First-principles data

Q: What does HSE06 + spin-orbit coupling give for electrons in NaSbP2S6 in P21?
A: The (PF/τ)_max (300 K) is 5.3 ×10¹⁰ W/(m K² s), the (PF/τ)_max (600 K) is 10 ×10¹⁰ W/(m K² s) and the (PF/τ)_max (900 K) is 12 ×10¹⁰ W/(m K² s).

Q: What does r2SCAN + spin-orbit coupling give for holes in the valence band of C7H5NO5Sr in P-1 (remark: The holes are so heavy that they may hop rather than move in bands, which the calculation assumes)?
A: The (PF/τ)_max (300 K) is 5.2 ×10¹⁰ W/(m K² s).

Q: What does HSE06 + spin-orbit coupling give for electrons in the conduction band of Ba5Bi2O2 in C2/m?
A: The (PF/τ)_max (300 K) is 6.3 ×10¹⁰ W/(m K² s), the (PF/τ)_max (600 K) is 19 ×10¹⁰ W/(m K² s) and the (PF/τ)_max (900 K) is 32 ×10¹⁰ W/(m K² s).

Task: estimate the HSE06 + spin-orbit coupling result for electrons in the conduction band of Cd2GeSiP4 in I-4.
Answer: (PF/τ)_max (300 K) 15 ×10¹⁰ W/(m K² s), (PF/τ)_max (600 K) 40 ×10¹⁰ W/(m K² s) and (PF/τ)_max (900 K) 66 ×10¹⁰ W/(m K² s)

Task: estimate the r2SCAN + spin-orbit coupling result for holes in CoGeS in P21/c (remark: The undoped crystal's own electrons and holes change the coefficient by 10 μV/K or more up to 10¹⁸ per cm³ at 300 K, up to 10²⁰ at 600 K and up to 10²⁰ at 900 K, and the second set's often at heavier doping and lower temperature too. Those values hang on the gap, and on giving electrons and holes the same relaxation time. r2SCAN usually makes a gap too narrow. HSE06 gives these bands a gap of 0.39 eV).
Answer: (PF/τ)_max (300 K) 13 ×10¹⁰ W/(m K² s), (PF/τ)_max (600 K) 35 ×10¹⁰ W/(m K² s) and (PF/τ)_max (900 K) 49 ×10¹⁰ W/(m K² s)

Task: estimate the HSE06 + spin-orbit coupling result for electrons in the conduction band of MgHgS2 in P-4m2.
Answer: (PF/τ)_max (300 K) 1.8 ×10¹⁰ W/(m K² s), (PF/τ)_max (600 K) 4.9 ×10¹⁰ W/(m K² s) and (PF/τ)_max (900 K) 8.8 ×10¹⁰ W/(m K² s)

Q: What does r2SCAN + spin-orbit coupling give for holes in the valence band of Ta2Ru3Sn2 in R3m (remark: The undoped crystal's own electrons and holes change the coefficient by 10 μV/K or more up to 10¹⁹ per cm³ at 600 K and up to 10¹⁹ at 900 K, and the second set's often at heavier doping and lower temperature too. Those values hang on the gap, and on giving electrons and holes the same relaxation time. HSE06 gives these bands a gap of 0.84 eV)?
A: The (PF/τ)_max (300 K) is 14 ×10¹⁰ W/(m K² s), the (PF/τ)_max (600 K) is 35 ×10¹⁰ W/(m K² s) and the (PF/τ)_max (900 K) is 56 ×10¹⁰ W/(m K² s).

Q: What does r2SCAN + spin-orbit coupling give for holes in TlC4O2F2 in P-1?
A: The (PF/τ)_max (300 K) is 11 ×10¹⁰ W/(m K² s) and the (PF/τ)_max (900 K) is 19 ×10¹⁰ W/(m K² s).

Task: estimate the HSE06 + spin-orbit coupling result for electrons in the conduction band of Mg2SeS in P-4m2.
Answer: maximum power factor divided by relaxation time at 300 K with a Seebeck coefficient magnitude of at least 100 μV/K 2.1 ×10¹⁰ W/(m K² s), maximum power factor divided by relaxation time at 600 K with a Seebeck coefficient magnitude of at least 100 μV/K 5.8 ×10¹⁰ W/(m K² s) and maximum power factor divided by relaxation time at 900 K with a Seebeck coefficient magnitude of at least 100 μV/K 13 ×10¹⁰ W/(m K² s)

Q: What does HSE06 + spin-orbit coupling give for holes in the valence band of BiNbO4 in C2/c?
A: The (PF/τ)_max (300 K) is 17 ×10¹⁰ W/(m K² s), the (PF/τ)_max (600 K) is 37 ×10¹⁰ W/(m K² s) and the (PF/τ)_max (900 K) is 53 ×10¹⁰ W/(m K² s).

Task: estimate the HSE06 + spin-orbit coupling result for holes in the valence band of Ba2Sr2As2O in I4/mmm.
Answer: (PF/τ)_max (300 K) 3.3 ×10¹⁰ W/(m K² s), (PF/τ)_max (600 K) 11 ×10¹⁰ W/(m K² s) and (PF/τ)_max (900 K) 25 ×10¹⁰ W/(m K² s)

Task: estimate the HSE06 + spin-orbit coupling result for electrons in matlockite-type SrBrF in P4/nmm.
Answer: (PF/τ)_max (300 K) 5.4 ×10¹⁰ W/(m K² s), (PF/τ)_max (600 K) 15 ×10¹⁰ W/(m K² s) and (PF/τ)_max (900 K) 27 ×10¹⁰ W/(m K² s)

Q: What does r2SCAN + spin-orbit coupling give for holes in the valence band of antiperovskite Rb3AuO in Pm-3m (remark: The undoped crystal's own electrons and holes change the coefficient by 10 μV/K or more up to 10¹⁹ per cm³ at 300 K, up to 10²⁰ at 600 K and up to 10²¹ at 900 K, and the second set's often at heavier doping and lower temperature too. Those values, of which some even have their sign reversed, hang on the gap, and on giving electrons and holes the same relaxation time. r2SCAN usually makes a gap too narrow. HSE06 gives these bands a gap of 0.94 eV)?
A: The (PF/τ)_max (300 K) is 51 ×10¹⁰ W/(m K² s), the (PF/τ)_max (600 K) is 89 ×10¹⁰ W/(m K² s) and the (PF/τ)_max (900 K) is 88 ×10¹⁰ W/(m K² s).

Task: estimate the r2SCAN + spin-orbit coupling result for holes in the valence band of BiS2 in P21 (remark: The undoped crystal's own electrons and holes change the coefficient by 10 μV/K or more up to 10¹⁸ per cm³ at 600 K and up to 10¹⁹ at 900 K, and the second set's often at heavier doping and lower temperature too. Those values, of which some even have their sign reversed, hang on the gap, and on giving electrons and holes the same relaxation time. r2SCAN usually makes a gap too narrow. HSE06 gives these bands a gap of 0.96 eV).
Answer: (PF/τ)_max (300 K) 21 ×10¹⁰ W/(m K² s), (PF/τ)_max (600 K) 37 ×10¹⁰ W/(m K² s) and (PF/τ)_max (900 K) 42 ×10¹⁰ W/(m K² s)

Q: What does HSE06 + spin-orbit coupling give for electrons in the conduction band of Ag2GaBSe4 in I-4?
A: The (PF/τ)_max (300 K) is 1.5 ×10¹⁰ W/(m K² s), the (PF/τ)_max (600 K) is 4.0 ×10¹⁰ W/(m K² s) and the (PF/τ)_max (900 K) is 7.3 ×10¹⁰ W/(m K² s).

Q: What does HSE06 + spin-orbit coupling give for holes in the valence band of rhombohedral BaCeO3 in R-3c?
A: The (PF/τ)_max (300 K) is 12 ×10¹⁰ W/(m K² s), the (PF/τ)_max (600 K) is 33 ×10¹⁰ W/(m K² s) and the (PF/τ)_max (900 K) is 49 ×10¹⁰ W/(m K² s).

Q: What does HSE06 + spin-orbit coupling give for holes in Lu2CCl2 in R-3m?
A: The (PF/τ)_max (300 K) is 26 ×10¹⁰ W/(m K² s), the (PF/τ)_max (600 K) is 68 ×10¹⁰ W/(m K² s) and the (PF/τ)_max (900 K) is 85 ×10¹⁰ W/(m K² s).

Q: What does r2SCAN + spin-orbit coupling give for electrons in the conduction band of cubic Na3Bi (remark: The undoped crystal's own electrons and holes change the coefficient by 10 μV/K or more up to 10¹⁸ per cm³ at 300 K, up to 10¹⁸ at 600 K and up to 10¹⁹ at 900 K, and the second set's often at heavier doping and lower temperature too. Those values hang on the gap, and on giving electrons and holes the same relaxation time. r2SCAN can close a real gap. HSE06 gives these bands no gap)?
A: The (PF/τ)_max (300 K) is 3.2 ×10¹⁰ W/(m K² s), the (PF/τ)_max (600 K) is 12 ×10¹⁰ W/(m K² s) and the (PF/τ)_max (900 K) is 24 ×10¹⁰ W/(m K² s).

Q: What does r2SCAN + spin-orbit coupling give for holes in the valence band of Cs2KRhF6 in Fm-3m (remark: The holes are so heavy that they may hop rather than move in bands, which the calculation assumes)?
A: The (PF/τ)_max (300 K) is 0.49 ×10¹⁰ W/(m K² s), the (PF/τ)_max (600 K) is 0.37 ×10¹⁰ W/(m K² s) and the (PF/τ)_max (900 K) is 0.44 ×10¹⁰ W/(m K² s).

Task: estimate the r2SCAN + spin-orbit coupling result for electrons in the conduction band of SrMgCr2O8 in P-3m1 (remark: The electrons are so heavy that they may hop rather than move in bands, which the calculation assumes).
Answer: (PF/τ)_max (300 K) 17 ×10¹⁰ W/(m K² s), (PF/τ)_max (600 K) 16 ×10¹⁰ W/(m K² s) and (PF/τ)_max (900 K) 15 ×10¹⁰ W/(m K² s)

Task: estimate the r2SCAN + spin-orbit coupling result for holes in BeZnGe2As4 in I-42m (remark: The undoped crystal's own electrons and holes change the coefficient by 10 μV/K or more up to 10¹⁹ per cm³ at 300 K, up to 10²⁰ at 600 K and up to 10²⁰ at 900 K, and the second set's often at heavier doping and lower temperature too. Those values, of which some even have their sign reversed, hang on the gap, and on giving electrons and holes the same relaxation time. r2SCAN can close a real gap. HSE06 gives these bands a gap of 0.37 eV).
Answer: maximum power factor divided by relaxation time at 300 K with a Seebeck coefficient magnitude of at least 100 μV/K 6.3 ×10¹⁰ W/(m K² s) and maximum power factor divided by relaxation time at 600 K with a Seebeck coefficient magnitude of at least 100 μV/K 28 ×10¹⁰ W/(m K² s)

Q: What does HSE06 + spin-orbit coupling give for electrons in the conduction band of NaSr3NbO6 in R-3c?
A: The (PF/τ)_max (300 K) is 18 ×10¹⁰ W/(m K² s), the (PF/τ)_max (600 K) is 27 ×10¹⁰ W/(m K² s) and the (PF/τ)_max (900 K) is 29 ×10¹⁰ W/(m K² s).

Task: estimate the r2SCAN + spin-orbit coupling result for electrons in the conduction band of cubic antiperovskite Sr3PN (remark: The undoped crystal's own electrons and holes change the coefficient by 10 μV/K or more up to 10¹⁸ per cm³ at 900 K, and the second set's often at heavier doping and lower temperature too. Those values hang on the gap, and on giving electrons and holes the same relaxation time. r2SCAN usually makes a gap too narrow. HSE06 gives these bands a gap of 1.29 eV).
Answer: (PF/τ)_max (300 K) 5.2 ×10¹⁰ W/(m K² s), (PF/τ)_max (600 K) 14 ×10¹⁰ W/(m K² s) and (PF/τ)_max (900 K) 27 ×10¹⁰ W/(m K² s)

Task: estimate the r2SCAN + spin-orbit coupling result for electrons in the conduction band of Ba2InO3F in P4/nmm.
Answer: (PF/τ)_max (300 K) 2.8 ×10¹⁰ W/(m K² s), (PF/τ)_max (600 K) 8.8 ×10¹⁰ W/(m K² s) and (PF/τ)_max (900 K) 17 ×10¹⁰ W/(m K² s)